First-principles data

GGA-PBEsol run on Sn5C4Ge (Imm2, No. 44) finished: cell volume V = 358.2 Å³, number of formula units Z = 2
r2SCAN meta-GGA run on BaAgO4 (P-1, No. 2) finished: unit cell volume = 189.7 Å³, number of atoms in the cell = 12
r2SCAN meta-GGA run on SrBiMnFeO6 (R3, No. 146) finished: cell volume V (hexagonal axes) = 347.4 Å³, number of formula units Z = 3
PET-MAD-S 1.6 (machine-learned potential) run on Na2NiF6 (Fm-3m, No. 225) finished: cell volume V (36 atoms) = 427.4 Å³
PET-MAD-S 1.6 (machine-learned potential) run on Y2CS (R-3m, No. 166) finished: cell volume (hexagonal axes, Z = 3) = 229.6 Å³, volume per atom = 19.14 Å³
PET-MAD-S 1.6 (machine-learned potential) run on BaSrCdBr6 (Imm2, No. 44) finished: cell volume = 599.1 Å³, number of atoms in the cell = 18
GGA-PBEsol run on Cu3TaSe3Te (R3m) finished: volume of the conventional unit cell (hexagonal axes) = 544.6 Å³, number of formula units Z = 3, volume per atom = 22.69 Å³
r2SCAN meta-GGA run on CrPd5Au2 (I4/mmm, No. 139) finished: unit cell volume = 248.3 Å³, number of formula units Z = 2
PET-OMat-S (machine-learned potential) run on Cd4TaNbN6 (C2) finished: volume of the conventional unit cell (24 atoms) = 368.6 Å³
r2SCAN+rVV10 run on thallium bismuth telluride (P63/mmc, No. 194) finished: unit-cell volume (Z = 2) = 279.4 Å³
r2SCAN meta-GGA run on niobium phosphide (P-6m2, No. 187) finished: unit cell volume = 31.96 Å³, number of atoms in the cell = 2, volume per atom = 15.98 Å³
rVV10 run on Au3Te6Br2Cl (P1) finished: unit cell volume = 367.9 Å³, number of formula units Z = 1
PBE+U run on Na2Mn5O10 (P-1, No. 2) finished: unit cell volume = 218.4 Å³, number of formula units Z = 1
r2SCAN meta-GGA run on YNi4Zn (P-6m2, No. 187) finished: unit cell volume (6 atoms) = 82.38 Å³
PET-OMat-S (machine-learned potential) run on ScFeTe3 (Pm-3m, No. 221) finished: unit cell volume = 134.1 Å³, number of atoms in the cell = 5, volume per atom = 26.81 Å³
r2SCAN+D3 run on wurtz-stannite copper zinc silicon sulfide finished: cell volume V = 281.8 Å³, number of formula units Z = 2